WPb3N4 [R3m, No. 160]; HSE06; computed least direct gap: 3.10 eV; density: 8.33 g/cm³
C8H6ClI [P1, No. 1]; HSE06; computed least direct gap: 3.61 eV; computed band gap with spin-orbit coupling: 3.58 eV; computed least direct gap with spin-orbit coupling: 3.59 eV
Hf4GeSe9 [R-3m, No. 166]; HSE06; computed least direct gap: 1.37 eV
ZnKPS4 [P21/m, No. 11]; HSE06; computed least direct gap: 3.25 eV; computed band gap with spin-orbit coupling: 3.17 eV
diopside-type MgCaGe2O6; GW (G0W0@r2SCAN); computed least direct gap: 6.44 eV; quasiparticle weight at valence top: 0.78; quasiparticle weight at conduction bottom: 0.85; computed band gap with spin-orbit coupling: 6.31 eV; computed least direct gap with spin-orbit coupling: 6.44 eV
In2Ca2S5 [P-3m1, No. 164]; HSE06; computed least direct gap: 1.66 eV
Li3ScSe3 [R-3]; HSE06; computed least direct gap: 3.24 eV; computed band gap with spin-orbit coupling: 2.79 eV
KCoRuCl6 [C2]; HSE06; computed least direct gap: 2.10 eV